Computed values

[hybrid DFT (HSE06)] alpha-SnO [P4/nmm], interstitial H (remark: shallow levels aren't counted): energetically favoured charge state throughout the gap = 1 e